With RPBE, we obtain for the (0 1 0) surface plane of YMoC2 in Pnma (slab: large) a ΔE_ads(CO) at the RPBE level of -2.687 eV.